First-principles data

A15 Mo3Al (space group Pm-3n) was studied in EAM (force field), where its volume of the conventional unit cell equals 131.8 Å³, its number of atoms in the cell equals 8 and its volume per atom equals 16.47 Å³.

Within DFT-r2SCAN, RbBrF6 (space group R-3m) is found to have a unit cell volume (hexagonal axes) of 401.9 Å³ and a number of atoms in the cell of 24.

Within r2SCAN+rVV10, NaBaTbCl₆ (space group No. 163) is found to have a unit cell volume (Z = 2) of 549.4 Å³.

Within DFT-r2SCAN, Cu₂₆OTe₂₀ (space group No. 6) is found to have a cell volume V (Z = 1) of 971.0 Å³ and a volume per atom of 20.66 Å³.

Within WC, CuCNTe (space group No. 186) is found to have a unit cell volume of 182.3 Å³, a number of formula units Z of 2 and a volume per atom of 22.78 Å³.

HfSeTe (space group No. 156) was studied in PBE+D3(BJ), where its cell volume equals 79.39 Å³ and its number of formula units Z equals 1.

Within DFT-r2SCAN, Hf₄ReOs₃ (space group No. 139) is found to have a volume of the unit cell of 273.8 Å³ and a number of formula units Z of 2.

Within DFT-HSE06, Sc6As5Se (space group C2/m) is found to have a cell volume V (Z = 2) of 488.9 Å³ and a volume per atom of 20.37 Å³.

InGaSb2 (space group P3m1) was studied in DFT-r2SCAN, where its unit cell volume equals 128.1 Å³ and its number of formula units Z equals 1.

Within DFT-r2SCAN, Cs₂ZnOF₂ (space group No. 63) is found to have a volume of the unit cell of 563.8 Å³, a number of atoms in the cell of 24 and a volume per atom of 23.49 Å³.

Nb₂AsP (space group No. 8) was studied in PET-OMat-S (machine-learned potential), where its unit cell volume equals 272.2 Å³ and its number of atoms in the cell equals 16.

Within mBEEF, AlPt2Ga (space group I4/mmm) is found to have a conventional cell volume (8 atoms) of 113.7 Å³.

Hg2ZnTe2S (space group Cm) was studied in DFT-PBE, where its unit cell volume (Z = 2) equals 368.6 Å³.

Sc₅AgPb₃ (space group No. 193) was studied in DFT-r2SCAN, where its conventional cell volume (Z = 2) equals 415.3 Å³.

Cs2LiAgTe4 (space group I-4m2) was studied in DFT-r2SCAN, where its unit cell volume equals 578.2 Å³ and its number of atoms in the cell equals 16.

Within DFT-r2SCAN, Pb₂SnS₃ (space group No. 59) is found to have a volume of the conventional unit cell (Z = 2) of 319.2 Å³.

Within DFT-HSE06, Ga₂SbBi (space group No. 115) is found to have a volume of the unit cell of 121.8 Å³ and a number of atoms in the cell of 4.

KLaO₂ (space group No. 194) was studied in BEEF-vdW, where its unit-cell volume equals 154.9 Å³, its number of atoms in the cell equals 8 and its volume per atom equals 19.36 Å³.

MnMoS₄ (space group No. 10) was studied in rVV10 (remark: doubtful), where its cell volume equals 111.5 Å³ and its number of atoms in the cell equals 6.

Within DFT-r2SCAN, CrVWO₆ (space group No. 102) is found to have a cell volume V (Z = 2) of 187.7 Å³ and a volume per atom of 10.43 Å³.

LaHf₃N₄ (space group No. 166) was studied in DFT-r2SCAN, where its volume of the conventional unit cell (hexagonal axes) equals 310.3 Å³, its number of formula units Z equals 3 and its volume per atom equals 12.93 Å³.

BaSrCdSb₂ (space group No. 36) was studied in HISS, where its cell volume equals 712.0 Å³ and its number of formula units Z equals 4.

InGaB₂As₃Sb (space group No. 8) was studied in MACE-MPA-0 (machine-learned potential), where its unit cell volume equals 329.9 Å³ and its number of atoms in the cell equals 16.

Within r2SCAN+rVV10, Sc₅Te₄Se₄ (space group No. 1) is found to have a cell volume of 352.7 Å³ and a number of formula units Z of 1.